Computed values

Calculations on Sc2AsO2 in I4/mmm with PBEsol yield a volume of the conventional unit cell of 148.4 Å³ and a number of formula units Z of 2.
With PET-OMAD-S (machine-learned potential), we obtain for ε-Cu3Sn in Pmmn a volume of the conventional unit cell (8 atoms) of 110.3 Å³ and a volume per atom of 13.79 Å³.
Calculations on ScIrRh2 in P4/mmm with r²SCAN yield a volume of the conventional unit cell (4 atoms) of 59.48 Å³ and a volume per atom of 14.87 Å³.
With rigid-ion Morse (force field), we obtain for Mg6ZrO8 in Fm-3m a volume of the conventional unit cell (60 atoms) of 651.8 Å³ and a volume per atom of 10.86 Å³.
With PET-OMat-S (machine-learned potential), we obtain for Ca2RuGaN in P4/mmm a volume of the conventional unit cell of 95.02 Å³ and a number of atoms in the cell of 5.
With r2SCAN+rVV10, we obtain for Hf3SnO8 in P2 a volume of the conventional unit cell of 144.6 Å³ and a number of atoms in the cell of 12.
Calculations on ZnSnO3 in C2/m with PBEsol yield a volume of the conventional unit cell (Z = 4) of 244.3 Å³.
With MS1, we obtain for ZrPbO4 in I41md a volume of the conventional unit cell (Z = 4) of 328.5 Å³ and a volume per atom of 13.69 Å³.